r2SCAN meta-GGA run on Y₃CoGe₇ (space group Amm2, No. 38) finished: yttrium 4d density of states at the Fermi energy per eV per yttrium atom = 0.33, cobalt 3d density of states at the Fermi energy per eV per cobalt atom = 0.54, germanium 4s density of states at the Fermi energy per eV per germanium atom = 0.044, germanium 4p density of states at the Fermi energy per eV per germanium atom = 0.22
r2SCAN meta-GGA run on K₂InBiCl₆ (space group R3, No. 146) finished: ΔHf = -1.56 eV/atom